DFT results

SrAgF₆ (P1̄, #2); r2SCAN; E_f -2.2 eV per atom
Co₂MoSi (P4/mmm, #123); r2SCAN; reflectance at 450 nm 59 %; reflectance at 550 nm 57 %; reflectance at 633 nm 52 %; reflectance at 650 nm 51 %
ScZnSn (Pnma, #62); r2SCAN; volume per atom 20 A^3/atom
ScVCu₄Al₂ (P4/mmm, #123); r2SCAN; calculated E_gap 0.0 eV
Ag₃(NO₃)₂(SCN) (P1̄, #2); r2SCAN; electron effective mass at 8° from c* 0.89 m_e; electron effective mass at 10° from the b axis 1.1 m_e; effective mass of electrons at an angle of 9° to the normal of the (100) plane 3.9 m_e
V₂Cu₂C (R3̄m, #166); PBEsol; elastic stiffness constant C33 248.9 GPa; elastic stiffness constant C44 66.33 GPa; intraband plasma frequency ωp (isotropic average) 3.554 eV; intraband plasma frequency ωp (E ∥ ab) 3.568 eV; c-axis Drude plasma frequency 3.526 eV; product of resistivity and electron mean free path, averaged over directions 10.48 10⁻¹⁶ Ω m²
CsTi₂Br₇ (P2₁/m, #11); r2SCAN+U+rVV10; EFG Vzz (Cs) 1.12 ×10²¹ V/m²; asymmetry parameter η of the Cs EFG tensor 0.71; magnitude of e²qQ/h at the Cs site 0.093 MHz; highest ν_NQR(Cs) 0.019 MHz; EFG Vzz (Ti) 6.31 ×10²¹ V/m²; asymmetry parameter η of the Ti EFG tensor 0.02
Yb3Ga8 (Immm); r2SCAN; interband ε2 at 3 eV 18; interband ε2 at 5 eV 7.3
Nb₂CuSn (P4/mmm, #123), neutral Sn vacancy, 32-atom supercell, referenced to the pure elements; r2SCAN; energy of formation 3.4 eV
diamond-cubic Ge (Fd3̄m, #227); RPBE; G (polycrystalline average) 44.0 GPa; polycrystalline Young's modulus E 104 GPa; aggregate Poisson's ratio 0.181; elastic stiffness constant C11 98.0 GPa; elastic stiffness constant C12 32.2 GPa; elastic stiffness constant C13 32.2 GPa [experiment: shear modulus 52 GPa (300 K, sqrt(C44(C11-C12)/2) from single-crystal constants), Young's modulus 133 GPa (polycrystal, 298 K), Poisson's ratio 0.278 (cubic), C11 129 GPa (diamond), C12 47.9 GPa (single crystal, 293 K, ultrasonic)]
Ga₅V₅O₂₀·H₂O (P1, #1); r2SCAN; EST(h⁺) 1.46 eV; STH level depth 3.02 eV; energy level above the VBM of a hole self-trapped on O 3.02 eV
Cs₂Na₃TlO₄ (P2₁/c, #14), (001) facet, outermost layer Na, subsurface Na and O; r2SCAN; isotropic surface stress f (tensile positive) 0.6 N/m
sinoite (Si₂N₂O), H interstitial defect; PBE0; charge-state transition level (+/−) referenced to the VBM 4.21 eV
Sc₄RhAg₂In (R3̄m, #166); r2SCAN; magnitude of e²qQ/h at the In site 88.4 MHz; highest ν_NQR(In) 14.7 MHz
Cu2OF2 (Fddd); r2SCAN+U+rVV10; net magnetic moment μ 0.0 μB/atom
Ta₂Mo₅C₃N₄ (P6̄m2, #187), C-site P (next to 3 Mo and 3 Ta), doped with 8.33% phosphorus; r2SCAN+SOC; density of states within about 0.4 eV of the Fermi energy 0.405 states/eV per atom
hexagonal LaCl3 (P63/m); r2SCAN+rVV10 shifted to the HSE06 gap; index of refraction at 589 nm for light polarized perpendicular to the c-axis 1.90; c-axis refractive index at 589 nm 1.94 [experiment: refractive index 1.9 (at 335 nm, at emission peak wavelength)]
Cr₄V₂O₉ (P3̄c1, #165); r2SCAN+U; E_f -2.4 eV per atom
La2Th (I4/mmm); r2SCAN; lightness in the CIE L*a*b* color space 89; a* 0.00; colour coordinate b* -1; CIE 1976 a,b chroma 1
Ca₃V₂O₈ (C2/c, #15), temperature: 300; HSE06; lattice thermal conductivity along the most conductive direction at room temperature from the Boltzmann transport equation with HSE06 1.94 W m-1 K-1; isotopically pure mean κL at room temperature (HSE06, BTE) 1.76 W m-1 K-1; four-phonon scattering fraction for heat-carrying phonons at room temperature (BTE, HSE06) 14.4 %; HSE06 BTE mean free path Λ50 at 50% thermal conductivity accumulation at room temperature 3.4 nm; lattice thermal conductivity κa at room temperature (Boltzmann transport, HSE06 hybrid functional) 1.66 W m-1 K-1; lattice contribution to the thermal conductivity along b at room temperature (Boltzmann transport, HSE06 hybrid functional) 1.68 W m-1 K-1 [experiment: Ca3V2O8 (R3c): thermal conductivity 0.014 W/(cm K) (single crystal)]
Sr₂FePt₄Ge₃ (P4̄m2, #115); r2SCAN; largest sphere-integrated spin magnetisation 3.25 Bohr magnetons
BeZn₂SSe₂ (Imm2, #44); PET-OMat-S+D3(BJ) (machine-learned potential); G_Hill 35.24 GPa; VRH-averaged elastic modulus E 91.02 GPa; νH 0.291; longitudinal acoustic velocity (polycrystalline average) 5.057 km s⁻¹; transverse wave speed cT in a polycrystalline solid 2.744 km s⁻¹; Debye temperature ΘD from the average sound velocity 338.7 K
NiRuAl₃ (Cmmm, #65); PET-OMat-S (machine-learned potential); volume per atom 13 A^3/atom
LaAg₄Zn₂ (I4/mmm, #139); r2SCAN; ρλ figure of merit along the worst transport axis 14.7 ×10⁻¹⁶ Ω m²
Rb2Te5 (C2/m); HSE06 + spin-orbit coupling; undoped electrical conductivity over relaxation time at 600 K 0.0055 ×10¹⁸ per Ω m s; undoped electrical conductivity over relaxation time at 900 K 0.13 ×10¹⁸ per Ω m s
CmZnAl3 (I4mm); r2SCAN; Cm 6d orbital occupancy per atom 2.6; Cm 6d band centre vs. EF (occupied states) -2.73 eV; Cm 5f orbital occupancy per atom 7.1; Cm 5f band centre vs. EF (occupied states) -3.91 eV; n(Zn 3d) per atom summed over filled states 9.9; occupied Zn 3d band center relative to the Fermi level -8.15 eV
Mg₃Hf₂Ru (P4/mmm, #123); r2SCAN+SOC; volume per atom 20 A^3/atom
Zr₄Rh₃Ge (Pm, #6); r2SCAN; elastic stiffness C11 217 GPa; elastic stiffness C12 136 GPa; elastic stiffness C13 122 GPa; elastic stiffness C22 214 GPa; elastic stiffness C23 146 GPa; elastic stiffness C33 166 GPa
ordered Na₂Se₀.₅S₀.₅ (P4/mmm, #123); r2SCAN; mean Bader atomic volume of sodium 10.5 Å^3; mean Bader atomic volume of selenium 54.7 Å^3; mean Bader atomic volume of sulfur 49.8 Å^3
TaW3 (P4/nmm); LDA; volume per atom 16 A^3/atom
Ni₂Au₂In (Imma, #74); r2SCAN; ρλ figure of merit along the worst transport axis 14.3 ×10⁻¹⁶ Ω m²
Y2Ni3IrP4 (P-4m2); r2SCAN; absorption cross section per particle volume (C_abs/V) for a small sphere immersed in water, 400 to 700 nm 14 μm²/μm³; absorption cross section per particle volume (C_abs/V) for a small sphere immersed in water, 700 to 1350 nm 6.3 μm²/μm³